Compound; Space group; Theory; max. Γ phonon freq. (computed cell) [cm-1]
ordered Mo0.25W0.75O3; Cm, No. 8; HSE; 1074
barium platinum telluride BaPtTe; I41md, No. 109; SevenNet-l3i5 (machine-learned potential); 142.6